VBi6O12 (space group R-3, rhombohedral) | r²SCAN | partial DOS of Bi 6s states at E_F per eV and Bi atom 0.24 | partial DOS of Bi 6p states at E_F per eV and Bi atom 0.077 | partial DOS of V 3d states at E_F per eV and V atom 0.11 | partial DOS of O 2p states at E_F per eV and O atom 0.51
amorphous In50Hf26Zr24 oxide | r2SCAN+rVV10 (remark: a learned potential made the glass; this method failed its lab check; its conductivities tend to be low) | κ_AF at 300 K 0.860 W/mK | thermal diffusivity a (T = 300 K) 0.343 mm²/s
Sn3CdCs2Se8 (space group P2_12_12_1, orthorhombic), Cd-on-Sn antisite defect (CdSn), site 4a at 0.23 0.43 0.98, in the growth that favours it most | r2SCAN+rVV10 with HSE06 band edges (remark: further charges may be stable) | defect formation energy ΔH_D,q (q = +2, E_F = E_V) 0.21 eV | defect formation energy ΔH_D,q (q = 0, E_F = E_V) 1.23 eV | defect formation energy ΔH_D,q (q = -1, E_F = E_V) 2.39 eV | defect formation energy ΔH_D,q (q = -2, E_F = E_V) 3.69 eV
Hf4CaS8 (space group R-3m, rhombohedral) | r²SCAN | nearest-neighbour Hf–S distance 2.54 Å | nearest-neighbour Ca–S distance 2.79 Å
Lu(OH)2Cl (space group P21/m), at 300 K | r2SCAN+rVV10 | median speed of the phonons responsible for heat conduction along the easiest heat-flow direction 1.9 km s⁻¹ | median τ_ph (heat carriers, highest-κ direction) 6.9 ps
InGaAs2 (112) [zincblende (110)]/InGaP2 (100) [zincblende (110)] stack, coincidence cell 3 | HSE (remark: not checked against measurements) | VBO (InGaAs2 − InGaP2) 0.49 eV | CBO (InGaAs2 − InGaP2) -0.71 eV
Cd2I3Cl3 (space group C2), +3% biaxial strain in the (001) plane, other dimensions held | optB86b-vdW | calculated smallest direct gap 2.448 eV
molybdenite (molybdenum disulphide) (space group P6_3/mmc, hexagonal), vacancy-Ta pair (VS–TaMo) | HSE | μ_spin(q = -1) 0 Bohr magnetons | μ_spin(q = -2) 1 Bohr magnetons
AlZnRhTi (space group F-43m, cubic) | r²SCAN | V/N 14.2 Å3/atom
PdMgBi2O6 (space group P2_1/c, monoclinic), at 600 K | r²SCAN | frequency at 50% cumulative lattice thermal conductivity for 100 nm grains 47 cm⁻¹ | frequency at 90% cumulative lattice thermal conductivity for 100 nm grains 237 cm⁻¹
C6H6BrN5 (space group P2_1, monoclinic) | r2SCAN+rVV10 | conduction-band effective mass along a 3.1 m0 | electron m* (∥ b) 15 m0
ScTi3Ni4 (space group R-3m) | r²SCAN | magnetic moment 0.14 μ_B/atom
Ba2ZnBi6 (space group C2/m) | r2SCAN+rVV10 | color coordinate L* 84 | a* value 0.00 | colour coordinate b* 4 | chroma (C*_ab) 4
Sn4RhNi2 (space group R-3m, rhombohedral) | r²SCAN | avg. Bader charge (Ni) -0.46 e | avg. Bader charge (Rh) -0.76 e | avg. Bader charge (Sn) 0.42 e
SnCdPb2Se4 (space group R3m, rhombohedral), +1.6% uniaxial strain along [0001], other dimensions held | HSE | lowest zone-center optical phonon frequency (negative if imaginary) 29.93 cm⁻¹
Ca2GaAlO5 (space group Ima2) | r²SCAN | Ca a-axis RMS displacement at 298 K 0.067 Å | rms displacement u_rms of Ca along [010] at T = 298 K 0.077 Å | Ca c-axis RMS displacement at 298 K 0.084 Å | Ga a-axis RMS displacement at 298 K 0.058 Å | rms displacement u_rms of Ga along [010] at T = 298 K 0.069 Å | Ga c-axis RMS displacement at 298 K 0.070 Å